Calculated properties

Compound, Space group, Method, Energy above hull [meV/atom], Cohesive energy [eV/atom], States at Fermi level [per eV per atom], Unenhanced Sommerfeld coefficient [mJ/(mol K²)], Density [g/cm³]
CrNi₁₂Ge₃, "P4/mmm, No. 123", r2SCAN meta-GGA, 14, 4.60, 0.59, 22.4, 9.20